Crystal	Space group	Theory	Result
intermetallic Ni3Bi	I4/mmm	PBEsol	unit-cell volume 107.0 Å³; number of formula units Z 2
kononovite (NaMg(SO4)F)	-	HSE06	volume of the unit cell 372.2 Å³; number of atoms in the cell 32
Na3Ca3Sb2Bi	P-62m	PET-OMAD-S+D3(BJ) (machine-learned potential)	volume of the conventional unit cell (9 atoms) 241.2 Å³; volume per atom 26.80 Å³
KLaZrTiO6	P2/m	r2SCAN	conventional cell volume (Z = 1) 130.2 Å³